Calculations on Ba2NiO4 (barium nickel oxide) (space group I4/mmm) with DFT (r2SCAN) yield a reflectance difference between polarizations at 633 nm of 21 points, an average interband ε2 from 800 to 2500 nm of 7.6, a spectrally averaged (700–1350 nm) volume-normalised absorption of a small nanosphere in water of 15.1 μm² per μm³ and a spectrally averaged (400–700 nm) volume-normalised absorption of a small nanosphere in water of 23.1 μm² per μm³.

With DFT (r2SCAN), we obtain for BiSc2O2 (space group I4/mmm) a reflectance difference between polarizations at 633 nm of 11 points, an average interband ε2 from 800 to 2500 nm of 2.3, a spectrally averaged (700–1350 nm) volume-normalised absorption of a small nanosphere in water of 11.4 μm² per μm³ and a spectrally averaged (400–700 nm) volume-normalised absorption of a small nanosphere in water of 18.7 μm² per μm³.